Calculated properties

Compound, Symmetry, Theory, Result
Mg2TiSiO6, R3, rigid-ion Morse (force field), volume of the conventional unit cell (hexagonal axes) 297.1 Å³; number of atoms in the cell 30
La2CoGa10, I4/mmm, MACE-MPA-0 (machine-learned potential), cell volume 506.4 Å³; number of atoms in the cell 26
AmRu2P2, I4/mmm, r2SCAN, unit cell volume (10 atoms) 169.7 Å³
Cd2ZnTe3, I-4m2, PBEsol, conventional cell volume 384.4 Å³; number of formula units Z 2; volume per atom 32.03 Å³
GeSi5, P-3m1, MACE-MPA-0 (machine-learned potential), cell volume (Z = 2) 251.9 Å³
TiNi4Ga3, I4/mmm, PBEsol, unit cell volume (Z = 2) 193.3 Å³; volume per atom 12.08 Å³
NiIn2Sb3, P2, r²SCAN+rVV10, unit cell volume (72 atoms) 2059 Å³; volume per atom 28.60 Å³
Cu2SnS3, Fdd2, PBEsol, unit-cell volume (96 atoms) 1874 Å³; volume per atom 19.52 Å³
Ta2Al3, C2/m, PET-OMat-S (machine-learned potential), conventional cell volume 166.4 Å³; number of atoms in the cell 10
MnGaGe, P4/nmm, r²SCAN+rVV10, conventional cell volume (Z = 2) 92.28 Å³; volume per atom 15.38 Å³
V2CAs, P63/mmc, vdW-DF3-opt2, unit cell volume (Z = 2) 93.84 Å³
VPd3, Fmmm, PBEsol, cell volume 224.3 Å³; number of atoms in the cell 16
Sc2Pd6B, P4/mmm, r2SCAN, volume of the unit cell (Z = 1) 136.0 Å³
In2V2O7, Fd-3m, r²SCAN+U+rVV10, cell volume (Z = 8) 946.9 Å³; volume per atom 10.76 Å³
α-CaB4O7, -, r²SCANh, conventional cell volume 942.7 Å³; number of atoms in the cell 96; volume per atom 9.820 Å³
In2GaAlAs4, Cm, r2SCAN, conventional cell volume (16 atoms) 407.7 Å³